DFT results

Calculations on Ta3V3N4 [P4mm] with r2SCAN yield a unit cell volume (Z = 1) of 108.9 Å³ and a volume per atom of 10.89 Å³. With PET-OMat-S (machine-learned potential), we obtain for MnSn2 [I4/mcm] a unit cell volume (12 atoms) of 232.2 Å³ and a volume per atom of 19.35 Å³. Calculations on gadolinium cobalt germanide (GdCo2Ge2) [I4/mmm] with PET-OMat-S (machine-learned potential) yield a volume of the conventional unit cell of 161.7 Å³ and a number of formula units Z of 2. Calculations on Ac2SiI2 [C2/m] with rev-vdW-DF2 yield a conventional cell volume of 405.7 Å³ and a number of atoms in the cell of 10. Calculations on AlBP2 [P3m1] with PBEsol yield a cell volume V of 63.13 Å³ and a number of formula units Z of 1. Calculations on Cu [I4/mmm] with SevenNet-0 (machine-learned potential) (remark: doubtful) yield a conventional cell volume (2 atoms) of 23.67 Å³. Calculations on LaRhAsO [P4/nmm] with PBEsol yield a unit-cell volume of 140.9 Å³, a number of formula units Z of 2 and a volume per atom of 17.62 Å³. With r²SCAN+D4, we obtain for C3H3S2Br [Cmcm] a cell volume (36 atoms) of 618.5 Å³.